Simulation summary

formula, space group, theory, result
Mo2WO9, "P-3m1, #164", PBE+U, unit cell volume 167.2 Å³; number of atoms in the cell 12
SnSi4Ge5, "Imm2, #44", GGA-PBE, unit cell volume 479.0 Å³; number of formula units Z 2
Na2In2GeS6, "Cc, #9", GGA-PBEsol, unit cell volume (Z = 4) 1111 Å³; volume per atom 25.26 Å³
sodium nitrite, "Imm2, #44", GGA-PBEsol, unit cell volume 106.6 Å³; number of formula units Z 2; volume per atom 13.32 Å³
Co3Ni2Si10, "C2/m, #12", MACE-MPA-0 (machine-learned potential), cell volume V (30 atoms) 393.1 Å³; volume per atom 13.10 Å³
Ag2TiSe3, "Fmm2, #42", HSE06+D3, unit cell volume 632.4 Å³; number of formula units Z 4
KH4WNS4, "I-4, #82", LDA, unit cell volume (Z = 2) 395.8 Å³
CuAg2TeS3I, "Cm, #8", GGA-PBE, conventional cell volume 405.9 Å³; number of atoms in the cell 16